At the r2SCAN level, Tl5AuO2Se in P4/mmm shows a unit cell volume of 260.1 Å³, a number of formula units Z of 1 and a volume per atom of 28.90 Å³.
At the MS0 level, RbN3 in P4/mmm shows a unit cell volume of 79.34 Å³ and a number of formula units Z of 1.
According to r2SCAN, LiGeAsO5 in P-1 has a unit cell volume of 167.2 Å³, a number of atoms in the cell of 16 and a volume per atom of 10.45 Å³.
According to r2SCAN+rVV10, ferroelectric lithium metatantalate in R3c has a unit cell volume (hexagonal axes, Z = 6) of 312.0 Å³.
At the r2SCAN level, Th3NbSn5 in P63/mcm shows a unit cell volume (18 atoms) of 481.3 Å³.
According to r2SCAN, Hf$_{2}$RuIr in Cmcm has a unit cell volume (Z = 4) of 279.5 Å³.
According to PET-OMat-S (machine-learned potential), NiAl7 in Fmmm has a unit cell volume of 486.9 Å³ and a number of atoms in the cell of 32.
At the r2SCAN level, Cs$_{4}$MgCl$_{6}$ in R$\bar{3}$c shows a unit cell volume (hexagonal axes, Z = 6) of 2356 Å³ and a volume per atom of 35.70 Å³.
At the r2SCAN level, LiNbBr$_{3}$ in P6$_{3}$/mmc shows a unit cell volume (10 atoms) of 329.6 Å³.
According to r2SCAN, Ti4AgIn in Cmmm has a unit cell volume of 213.5 Å³, a number of atoms in the cell of 12 and a volume per atom of 17.79 Å³.
According to SevenNet-0 (machine-learned potential), Sr$_{2}$Mn$_{2}$ZnSn$_{3}$ in I4mm has a unit cell volume of 430.9 Å³, a number of atoms in the cell of 16 and a volume per atom of 26.93 Å³.
At the SevenNet-0 (machine-learned potential) level, Mg2SSe in R3m shows a unit cell volume (hexagonal axes, 12 atoms) of 300.3 Å³ and a volume per atom of 25.02 Å³.
At the r2SCAN level, AuPS4 in Ibam shows a unit cell volume (Z = 4) of 684.7 Å³.
According to BEEF-vdW, CdLaLuSiO6 in R3 has a unit cell volume (hexagonal axes, 30 atoms) of 373.6 Å³ and a volume per atom of 12.45 Å³.
At the r2SCAN+rVV10 level, CrAlS3 in Cmc21 shows a unit cell volume of 385.9 Å³ and a number of formula units Z of 4.
According to LDA, Al$_{4}$P$_{2}$AsSb in Cm has a unit cell volume (16 atoms) of 364.1 Å³.
According to PBEsol, ZnIrH$_{6}$ in R$\bar{3}$ has a unit cell volume (hexagonal axes, Z = 3) of 173.2 Å³ and a volume per atom of 7.219 Å³.
At the r2SCAN level, LuMg2Cr3S8 in R-3m shows a unit cell volume (hexagonal axes) of 837.9 Å³ and a number of atoms in the cell of 42.
According to AM05, LiNiBr$_{4}$ in I$\bar{4}$ has a unit cell volume of 366.9 Å³ and a number of formula units Z of 2.
At the r2SCAN+rVV10 level, K$_{2}$AuP in Cmcm shows a unit cell volume (16 atoms) of 434.2 Å³.
According to HSE06, LaAlSiO in P6$_{3}$mc has a unit cell volume (8 atoms) of 157.1 Å³.
According to PET-OMAD-S (machine-learned potential), Ba2GeAl in R3m has a unit cell volume (hexagonal axes, Z = 3) of 443.8 Å³.
At the PBEsol level, Sr3ZnO4 in Cmmm shows a unit cell volume of 245.7 Å³, a number of formula units Z of 2 and a volume per atom of 15.36 Å³.
At the r2SCAN+U level, lithium iron orthosilicate in Imma shows a unit cell volume (Z = 4) of 341.8 Å³.
According to MS1, RbO$_{2}$Cl in Cmcm has a unit cell volume (16 atoms) of 339.6 Å³ and a volume per atom of 21.22 Å³.
According to SevenNet-0 (machine-learned potential), HfRuB in P$\bar{6}$2m (remark: doubtful: it relaxed to a cell whose proportions differ from the given one's by over 8%) has a unit cell volume of 117.6 Å³, a number of formula units Z of 3 and a volume per atom of 13.07 Å³.
At the r2SCAN level, MnNpSe$_{3}$ in Cmcm shows a unit cell volume (20 atoms) of 459.6 Å³.
At the OFR2 level, Pt$_{2}$Ni$_{3}$B$_{2}$ in C2/m shows a unit cell volume (Z = 2) of 145.6 Å³.
At the PBEsol level, Pb$_{4}$ZnTe$_{5}$ in C2/m shows a unit cell volume of 621.7 Å³ and a number of formula units Z of 2.
According to PBEsol, Ba$_{2}$Pt$_{2}$Pd$_{2}$Sb$_{3}$ in I$\bar{4}$m2 has a unit cell volume (Z = 2) of 446.3 Å³.
According to PBEsol, ZnTe in P63mc has a unit cell volume of 333.3 Å³, a number of formula units Z of 6 and a volume per atom of 27.78 Å³.
According to PBE, B1 indium(III) nitride has a unit cell volume (Z = 4) of 104.3 Å³.